compound	space group	theory	remark	total magnetic moment [μB/formula unit]
Hf2VS4Se2	Cm, no. 8	MGGAC	another spin order may be lower	1.03
Cs2CaVBr6	R-3m	r2SCAN+U+rVV10	-	0.00
cesium platinum carbide Cs2PtC2	P-3m1, no. 164	r²SCAN	-	0.00
hafnium zirconium germanide HfZrGe4	P-1, no. 2	BEEF-vdW	-	0.00
CuIn3Sb2Te2	P-4m2, no. 115	r²SCAN	-	0.00
Na2Ba4C12H7	P-3m1, no. 164	r2SCAN+rVV10	-	0.00
tantalum manganese boride Ta2MnB2	P4/mbm, no. 127	r2SCAN+rVV10	-	0.00
cesium indium neptunium bromide CsIn2NpBr6	R3, no. 146	r2SCAN+U	-	4.0
LiIrF6	R-3	GGA-PBE	other calculations of this phase find no net moment	2.0
potassium ruthenium oxide K4RuO5	C2, no. 5	r²SCAN	-	0.00
LuScAl2O6	Pmn21	r²SCAN	-	0.00
langasite-type Sr3Ga3TaSi2O14	-	r²SCAN	-	0.00
CaPd2Al3	P6/mmm	r²SCAN	-	0.00
columbite CoNb2O6	-	revPBE+D3	D3 may have made this false	3.00
Nd2Ir3Pt intermetallic	R-3m, no. 166	HSE	another spin order may be lower	6.18
AuAsTe4	C2/m	GGA-PBEsol	-	0.00
MnSnAl	P42/mmc	v2-sregTM	another spin order may be lower	1.90
sodium cobalt fluoride NaCo2F8	P-1, no. 2	r2SCAN+U	the magnetic order is undecided	5.00
vanadium nickel phosphide V2NiP3	C2/m, no. 12	r²SCAN	-	0.00
LuY3N4	Cmmm	r²SCAN	-	0.00
SrMg2O3	P21/m	r²SCAN	-	0.00
lead titanium oxide Pb2TiO5	Immm, no. 71	r2SCAN+rVV10	the magnetic order is undecided	0.94
Y7Pt3 intermetallic	P63mc, no. 186	r²SCAN	-	2.51
indium bismuth arsenide In4BiAs3	P-43m, no. 215	r2SCAN+rVV10	-	0.00